Computed values

intermetallic FeCoRhGa [F-43m]; r²SCAN; unscreened intraband plasma energy: 5.43 eV; first (lowest) plasmon energy: 1.12 eV; photon-energy span of the clear window above the plasmon: 0.00 eV; solar absorptance at zero transmittance: 43 %; visible light transmission (VLT) through a 10 nm film: 15 %; average interband contribution to Im(ε) in the 800–2500 nm range: 8.1
CaYSi4 [Immm]; r²SCAN; unscreened intraband plasma energy: 5.60 eV; lowest bare plasma energy over all polarisations: 3.79 eV; first (lowest) plasmon energy: 15.05 eV; localized surface plasmon resonance quality factor −ε1/ε2 at 633 nm: 1.0; solar absorptance at zero transmittance: 33 %; visible light transmission (VLT) through a 10 nm film: 33 %
lanthanum magnesium rhodium silicide (La2MgRh3Si4) [P-4m2]; r²SCAN; unscreened intraband plasma energy: 3.86 eV; lowest bare plasma energy over all polarisations: 2.34 eV; first (lowest) plasmon energy: 15.51 eV; localized surface plasmon resonance quality factor −ε1/ε2 at 633 nm: 0.21; solar absorptance at zero transmittance: 42 %; visible light transmission (VLT) through a 10 nm film: 37 %
Zr5Zn4Al [P4/mmm]; r²SCAN; unscreened intraband plasma energy: 2.69 eV; lowest bare plasma energy over all polarisations: 1.86 eV; first (lowest) plasmon energy: 15.45 eV; solar absorptance at zero transmittance: 45 %; visible light transmission (VLT) through a 10 nm film: 18 %; spectral width of the indefinite-permittivity range: 0.00 eV
potassium thallium ruthenium bromide (KTl2RuBr8) [P2/m]; r2SCAN+rVV10; unscreened intraband plasma energy: 1.49 eV; lowest bare plasma energy over all polarisations: 1.24 eV; first (lowest) plasmon energy: 14.17 eV; solar absorptance at zero transmittance: 79 %; visible light transmission (VLT) through a 10 nm film: 77 %; spectral width of the indefinite-permittivity range: 0.00 eV
barium antimonide (Ba2Sb) [I4/mmm]; r2SCAN+rVV10; unscreened intraband plasma energy: 2.07 eV; lowest bare plasma energy over all polarisations: 0.54 eV; first (lowest) plasmon energy: 9.01 eV; interband absorption edge: 0.33 eV; solar absorptance at zero transmittance: 68 %; visible light transmission (VLT) through a 10 nm film: 40 %
NiAs-type PtPb; r²SCAN; unscreened intraband plasma energy: 6.82 eV; lowest bare plasma energy over all polarisations: 5.38 eV; first (lowest) plasmon energy: 12.60 eV; localized surface plasmon resonance quality factor −ε1/ε2 at 633 nm: 0.77; solar absorptance at zero transmittance: 32 %; visible light transmission (VLT) through a 10 nm film: 27 %
intermetallic Au6Zn2In [C2/m]; r²SCAN; unscreened intraband plasma energy: 7.06 eV; lowest bare plasma energy over all polarisations: 6.68 eV; localized surface plasmon resonance quality factor −ε1/ε2 at 633 nm: 2.0; solar absorptance at zero transmittance: 18 %; visible light transmission (VLT) through a 10 nm film: 30 %; spectral width of the indefinite-permittivity range: 0.00 eV